DFT-HSE06 run on amorphous O-In-Ga-Zn (14.3 at.% In, 14.3 at.% Ga and 14.3 at.% Zn, balance O), Sn_In center (remark: this method missed its lab check; a learned potential made the glass; only 3 of 6 sites gave a value) finished: standard deviation over sites of the vertical level above valence band (charge 0 to +1) = 0.77 eV
DFT-HSE06 run on amorphous Zr18.18Al18.18O63.64, carbon-for-oxygen substitution (C_O) (remark: this method missed its lab check; a learned potential made the glass) finished: standard deviation over sites of the vertical level above valence band (charge +2 to +1) = 0.22 eV, standard deviation over sites of the vertical level above valence band (charge +1 to +2) = 0.43 eV, standard deviation over sites of the vertical level above valence band (charge +1 to 0) = 0.62 eV, standard deviation over sites of the vertical level above valence band (charge 0 to +1) = 0.40 eV, standard deviation over sites of the vertical level above valence band (charge -1 to 0) = 0.29 eV, standard deviation over sites of the vertical level above valence band (charge -1 to -2) = 0.53 eV
DFT-HSE06 run on amorphous SrTiO3, Ba on Sr's site (remark: this method missed its lab check; a learned potential made the glass) finished: standard deviation over sites of the vertical level above valence band (charge +1 to 0) = 0.19 eV
DFT-HSE06 run on amorphous Ti33.33O66.67, missing titanium atom (v_Ti) (remark: this method missed its lab check; a learned potential made the glass) finished: standard deviation over sites of the vertical level above valence band (charge -3 to -4) = 0.42 eV